DFT results

Calculations on the Al-vacancy pair (AlSi–VSi) in 4H-CSi with r2SCAN meta-GGA (remark: Al_Si–v_Si can rearrange into a lower defect) yield a transition level above valence band (-2/-3) of 2.32 eV. With HSE06 hybrid DFT, we obtain for substitutional C on the Sb site (CSb) in AlSb3Sr3 [Cmce] (site 8f at 0 0.21 0.39) a transition level above valence band (+1/-1) of 0.33 eV and a transition level below conduction band (+1/-1) of 0.69 eV. Calculations on substitutional Ti on the Ta site (TiTa) in F7SrTa [P2_1/m] with DD-RSH-CAM yield a transition level above valence band (+1/0) of 2.53 eV, a transition level below conduction band (+1/0) of 9.19 eV, a transition level above valence band (0/-1) of 4.67 eV, a transition level below conduction band (0/-1) of 7.04 eV and a transition level above valence band (-1/-2) of 9.11 eV. Calculations on interstitial Cu (Cu_i) in F2NP [Cmc2_1] with HSE06 hybrid DFT yield a transition level above valence band (+1/-1) of 3.90 eV and a transition level below conduction band (+1/-1) of 3.76 eV.